## C4H6N2S2Sn (Pmmn), at 3 GPa
rVV10 results
mean electron effective mass: 0.90 m_e

## Au3NbSe4 (P-43m)
TASK results
mean electron effective mass: 0.24 m_e

## Sn2PtS6 (C2/m), isolated sheet, 2L
r2SCAN+D3(BJ)+SOC results
mean electron effective mass: 0.72 m_e

## PaS4I (P21/m)
r2SCAN+rVV10 results
mean electron effective mass: 6.50 m_e

## CuV2(P2O7)2 (P21/c)
r2SCAN+U results
mean electron effective mass: 13.00 m_e

## Tb2O2Te (I4/mmm)
r²SCAN results
mean electron effective mass: 2.00 m_e

## Cu2S (R-3m)
r²SCAN results
mean electron effective mass: 0.28 m_e

## Ba2Sn3O8 (C2/m)
r²SCAN results
mean electron effective mass: 0.39 m_e

## BaCrSn2Cl8 (P-1)
r2SCAN+U+rVV10 results
mean electron effective mass: 3.90 m_e

## Cs2CaAg2(SCN)6·2H2O (P21/c)
r2SCAN+rVV10 results
mean electron effective mass: 1.40 m_e

## C16H13BrFN3O2S (P-1)
r2SCAN+rVV10 results
mean electron effective mass: 4.90 m_e

## Hf2SSe3 (Pm)
r2SCAN+D3(BJ) results
mean electron effective mass: 0.50 m_e

## KIBr2 (P63/mmc)
DFT-LDA results
mean electron effective mass: 0.64 m_e

## SrO2 (Pnma)
r²SCAN results
remark: doubtful: the k-points may have missed a band edge, or a crossing of bands
mean electron effective mass: 1.08 m_e

## C18H12Br2N2Pd (P-1)
r2SCAN+rVV10 results
mean electron effective mass: 5.40 m_e

## ZrNiGe half-Heusler
r²SCAN results
mean electron effective mass: 0.69 m_e

## Ba2FeScO6 (Fm-3m)
r2SCAN+U results
mean electron effective mass: 4.10 m_e

## LaScO2Te (Cmcm)
r²SCAN results
mean electron effective mass: 2.50 m_e

## AlB2P2Sb (P3m1)
r²SCAN results
mean electron effective mass: 0.36 m_e

## KRbAl2S4 (Pm)
SG4 results
mean electron effective mass: 0.38 m_e

## In2S2Te (I41md)
GGA-PBEsol results
mean electron effective mass: 0.21 m_e

## LiLuSiCO6 (R3)
r2SCAN+D3(BJ)-ATM results
remark: doubtful
mean electron effective mass: 0.97 m_e

## Li3MnAl2O6 (P-1)
r2SCAN+U results
mean electron effective mass: 3.90 m_e

## C12H8Br2MnN4 (Pnnm)
r2SCAN+rVV10 results
mean electron effective mass: 3.60 m_e

## Ba2TiOS3 (Immm)
optB88-vdW results
remark: doubtful
mean electron effective mass: 0.96 m_e

## NiFeF4 (Pnc2)
r2SCAN+U results
mean electron effective mass: 9.50 m_e

## Sr5Bi2Te2S6 (P-3m1)
r2SCAN+rVV10 results
mean electron effective mass: 0.27 m_e

## Li2AgCuS2 (Ibam)
r²SCAN results
mean electron effective mass: 0.50 m_e

## C29H33BNO2P (P1)
r2SCAN+rVV10 results
mean electron effective mass: 4.10 m_e

## BaLaAlO4 (P21/m)
r²SCAN results
mean electron effective mass: 1.30 m_e

## Ga5P3As2 (Imm2)
r²SCAN results
remark: doubtful
mean electron effective mass: 0.32 m_e

## LiSrGdS3 (C2/m)
r²SCAN results
mean electron effective mass: 0.46 m_e